Computed values

rMS-RPBEl run on YBi2O4Br (P4/mmm) finished: cell volume V (Z = 1) = 143.8 Å³
DFT-PBEsol run on alpha-LiAlO2 (R-3m) finished: cell volume V (hexagonal axes, Z = 3) = 96.56 Å³
DFT (LDA) run on inverse perovskite lithium barium hydride finished: unit cell volume (5 atoms) = 59.12 Å³, volume per atom = 11.82 Å³
DFT-PBEsol run on Hg3SSe2 (P3m1) finished: unit cell volume = 332.0 Å³, number of formula units Z = 2
DFT-PBEsol run on NaGaSi (P63/mmc) finished: unit cell volume = 133.7 Å³, number of formula units Z = 2, volume per atom = 22.29 Å³
DFT (r2SCAN) run on LuCuSnS3 (Cmcm) finished: unit cell volume (Z = 4) = 491.5 Å³, volume per atom = 20.48 Å³
PET-OMat-S (machine-learned potential) run on Pb3Au2Zn2P4 (P-3m1) finished: unit cell volume (11 atoms) = 244.2 Å³
rev-vdW-DF2 run on PbGeSbAs (R3m) finished: volume of the unit cell (hexagonal axes, 12 atoms) = 337.1 Å³
DFT (r2SCAN) run on KPt4As2 (Cmmm) finished: conventional cell volume = 282.4 Å³, number of formula units Z = 2
DFT-PBEsol run on La3Sc3P2As3Sb (Cm) finished: cell volume (24 atoms) = 589.2 Å³
DFT-PBEsol run on ordered ScIn0.5Ga0.5O3 (P-6m2) finished: unit-cell volume (10 atoms) = 119.7 Å³
DFT (r2SCAN) run on ordered RbNaSe0.5Te0.5 (P4mm) finished: volume of the unit cell = 205.6 Å³, number of atoms in the cell = 6
DFT (r2SCAN) run on tristrontium tungstate (Sr3WO6) (P2_1/c) finished: unit cell volume (Z = 2) = 295.2 Å³
PET-MAD-S 1.6 (machine-learned potential) run on TaPt6Sn (P4/mmm) finished: unit-cell volume = 128.5 Å³, number of atoms in the cell = 8
DFT-PBE run on LiGe4P3 (Amm2) finished: cell volume = 345.1 Å³, number of atoms in the cell = 16
PBE+D3(BJ) run on SnVS2Se2 (P-6m2) finished: cell volume V = 118.9 Å³, number of formula units Z = 1
DFT (r2SCAN) run on YMgGa2 (P4/mmm) finished: unit cell volume (Z = 1) = 81.00 Å³
MS-PBEl run on C15 CaAl2 (Fd-3m) finished: unit-cell volume (Z = 8) = 524.0 Å³
DFT-PBEsol run on TiW3Co8 (P-4m2) finished: cell volume V (Z = 1) = 140.6 Å³
DFT (r2SCAN) run on Ni7Cd2B7 (Imma) finished: conventional cell volume = 608.0 Å³, number of atoms in the cell = 64
DFT (r2SCAN) run on NbFe2Au7 (P4/mmm) finished: volume of the unit cell = 173.9 Å³, number of formula units Z = 1
DFT (r2SCAN) run on CsIr4Ga2Si2 (P4/mmm) finished: volume of the conventional unit cell = 174.3 Å³, number of atoms in the cell = 9, volume per atom = 19.37 Å³
MACE-MPA-0 (machine-learned potential) run on AuCuGa2O4 (P-6m2) finished: cell volume V (Z = 1) = 96.62 Å³
DFT (r2SCAN) run on Sr2Ga3Si4 (C2/m) finished: unit cell volume (Z = 16) = 3378 Å³